First-principles data

With PET-OMat-S (machine-learned potential), we obtain for Ag2Au6Mn (space group C2/m) a unit cell volume of 315.9 Å³ and a number of atoms in the cell of 18.
Calculations on sodium hexafluorobismuthate (space group R-3) with GGA-PBE yield a unit-cell volume (hexagonal axes) of 454.1 Å³ and a number of atoms in the cell of 24.